Calculated properties

Compound, Space group, Functional, Result
monoclinic Ag2O4Sc, "C2/c, monoclinic", r2SCAN meta-GGA, m* of holes at 5° from the c-axis 2.5 mₑ; hole mass along the b-axis 4.4 mₑ; m* of holes at 5° from the normal to (100) 10 mₑ
monoclinic Ba2BiPZn, "P2_1/m, monoclinic", r2SCAN+rVV10, hole mass along the b-axis 0.074 mₑ; m* of holes at 6° from the c-axis 0.55 mₑ; m* of holes at 6° from the normal to (100) 1.6 mₑ
rhombohedral F3NaPb, "R3c, rhombohedral", r2SCAN meta-GGA, hole eff. mass (ab plane) 6.8 mₑ; m_h* (∥ c) 3.3 mₑ
rhombohedral F6KRh, "R-3m, rhombohedral", r2SCAN meta-GGA, m_h* (∥ c) 32 mₑ
Tl2BeF4, Pnma, r2SCAN meta-GGA, hole mass along the b-axis 7.5 mₑ; m_h* (∥ c) 8.5 mₑ; effective hole mass parallel to a 9.0 mₑ
monoclinic potassium gadolinium tungstate, -, r2SCAN meta-GGA, hole mass along the b-axis 3.1 mₑ; m* of holes at 2° from the normal to (100) 3.5 mₑ; m* of holes at 2° from the c-axis 6.9 mₑ
Fr2ThF6, Immm, r2SCAN meta-GGA, effective hole mass parallel to a 3.9 mₑ; hole mass along the b-axis 6.0 mₑ; m_h* (∥ c) 27 mₑ
monoclinic AtBa2HO, "C2/m, monoclinic", r2SCAN+rVV10, hole mass along the b-axis 1.9 mₑ; effective hole mass parallel to a 2.1 mₑ
Ac2NHTe, I-4m2, r2SCAN meta-GGA, hole eff. mass (ab plane) 0.71 mₑ
rhombohedral AgAuF6, "R-3, rhombohedral", r2SCAN meta-GGA, hole eff. mass (ab plane) 0.65 mₑ; m_h* (∥ c) 0.94 mₑ
triclinic BeK4O3, "P-1, triclinic", r2SCAN meta-GGA, effective hole mass 7° away from the [1−10] direction 7.8 mₑ; effective hole mass 11° away from the [01−1] direction 34 mₑ
tetragonal CaCrLi2O4, "I-42m, tetragonal", r2SCAN+U, hole eff. mass (ab plane) 5.1 mₑ; m_h* (∥ c) 26 mₑ
C8H5N5, P-1, r2SCAN+rVV10, hole mass along the b-axis 3.0 mₑ; effective hole mass 3° away from the [10−1] direction 28 mₑ
triclinic O6Sb2TiZn, "P1, triclinic", r2SCAN meta-GGA, effective hole mass at 24 degrees from the direction perpendicular to the a–c plane 0.97 mₑ; effective hole mass 10° away from the [10−1] direction 4.3 mₑ; effective hole mass 21° away from the [101] direction 9.7 mₑ
KPu(PO4)2, C2/m, r2SCAN meta-GGA, hole mass along the b-axis 1.8 mₑ; effective hole mass 16° away from the [10−1] direction 3.7 mₑ
monoclinic Pb2S6Tl2U, "C2/m, monoclinic", r2SCAN+rVV10, hole mass along the b-axis 0.82 mₑ; effective hole mass 11° away from the [10−1] direction 1.8 mₑ; effective hole mass 9° away from the [101] direction 6.1 mₑ
triclinic Cl8Sn2TlV, "P-1, triclinic", r2SCAN+U+rVV10, effective hole mass 22° away from the [111] direction 2.4 mₑ; effective hole mass 12° away from the [01−1] direction 4.2 mₑ; hole mass 17° off the a-axis 8.6 mₑ
triclinic AgCs2F12Fe3, "P-1, triclinic", r2SCAN+U, effective hole mass 9° away from the [11−1] direction 7.4 mₑ; effective hole mass 10° away from the [1−1−1] direction 37 mₑ
Bi3AsTe3, P21/m, r2SCAN+rVV10, hole mass along the b-axis 0.46 mₑ; hole mass 12° off the a-axis 0.64 mₑ; m_h* (12° from c*) 1.3 mₑ
monoclinic CrCs2RhS4, "C2/c, monoclinic", r2SCAN+rVV10, hole mass along the b-axis 2.8 mₑ; m* of holes at 5° from the normal to (100) 4.2 mₑ; m* of holes at 5° from the c-axis 6.5 mₑ
AcSI, R-3m, r2SCAN+rVV10, hole eff. mass (ab plane) 2.0 mₑ; m_h* (∥ c) 0.91 mₑ
K4CaSi3O9, Ama2, r2SCAN meta-GGA, effective hole mass parallel to a 10 mₑ; hole mass along the b-axis 36 mₑ
orthorhombic cesium ruthenate, "Pnma, orthorhombic", r2SCAN meta-GGA, effective hole mass parallel to a 47 mₑ
Y2AgBiO6, R3, r2SCAN meta-GGA, hole eff. mass (ab plane) 5.9 mₑ; m_h* (∥ c) 17 mₑ
C14H11BrO2S, P21, r2SCAN+rVV10, effective hole mass parallel to a 2.5 mₑ
La4Zn3O9, Pnma, r2SCAN meta-GGA, effective hole mass parallel to a 0.49 mₑ; m_h* (∥ c) 0.57 mₑ
C15H10ClFO, P-1, r2SCAN+rVV10, effective mass of holes at 15° to the b-axis 2.4 mₑ; m* of holes at 30° from the normal to (100) 8.9 mₑ; effective hole mass 14° away from the [1−11] direction 28 mₑ
LaS2, Pnma, r2SCAN meta-GGA, effective hole mass parallel to a 0.42 mₑ; m_h* (∥ c) 0.77 mₑ; hole mass along the b-axis 11 mₑ
rhombohedral F6GaIn2Tl, "R-3, rhombohedral", r2SCAN meta-GGA, hole eff. mass (ab plane) 5.5 mₑ; m_h* (∥ c) 0.80 mₑ
Tl2MnNp2Se6, C2/m, r2SCAN+rVV10, hole mass along the b-axis 1.1 mₑ; effective hole mass 6° away from the [101] direction 1.5 mₑ; effective hole mass 15° away from the [10−1] direction 7.5 mₑ
monoclinic AgCl3Co, "C2/c, monoclinic", r2SCAN+U+rVV10, m* of holes at 5° from the normal to (100) 2.8 mₑ; hole mass along the b-axis 3.2 mₑ; m* of holes at 5° from the c-axis 7.3 mₑ
orthorhombic O8SnV2W, "Cmmm, orthorhombic", r2SCAN+U, hole mass along the b-axis 2.2 mₑ; effective hole mass parallel to a 2.5 mₑ; m_h* (∥ c) 16 mₑ